Within r2SCAN meta-GGA, Hg3Te2Se in Pm is found to have a conventional cell volume of 402.8 Å³, a number of formula units Z of 2 and a volume per atom of 33.57 Å³.

Within r2SCAN meta-GGA, IrPtNi4Si6 in Pmm2 is found to have a volume of the conventional unit cell (Z = 1) of 148.8 Å³.

Within r2SCAN meta-GGA, FeCoRh3Sn in I4/mmm is found to have a conventional cell volume of 343.4 Å³ and a number of atoms in the cell of 24.

Within DFT (PBE), Ta2ZnGe in Pmmm is found to have a unit cell volume of 65.88 Å³ and a number of atoms in the cell of 4.

Within HSEsol, cadmium thiogermanate (Cd4GeS6) in Cc is found to have a volume of the unit cell (Z = 4) of 1015 Å³ and a volume per atom of 23.07 Å³.

In2GaPSb2 in I-4m2 was studied in DFT-LDA, where its unit cell volume equals 344.0 Å³ and its number of formula units Z equals 2.

Within DFT (PBEsol), Zn4SeS3 in P-43m is found to have a volume of the unit cell of 160.0 Å³, a number of formula units Z of 1 and a volume per atom of 20.00 Å³.

Within DFT-LDA, WMoS4 in P-6m2 is found to have a unit cell volume of 102.6 Å³, a number of atoms in the cell of 6 and a volume per atom of 17.11 Å³.

FeAsO3 in R3m was studied in DFT (PBEsol) (remark: not the ground state), where its unit-cell volume (hexagonal axes, 15 atoms) equals 196.4 Å³.

Within PBE+U, KNa4CoO4 in Pmn21 is found to have a cell volume (Z = 2) of 299.8 Å³.

YNiIr in Imma was studied in r2SCAN meta-GGA, where its conventional cell volume equals 197.0 Å³ and its number of atoms in the cell equals 12.

Cs2K2OBr2 in I4/mmm was studied in SevenNet-l3i5 (machine-learned potential), where its conventional cell volume (Z = 2) equals 522.5 Å³.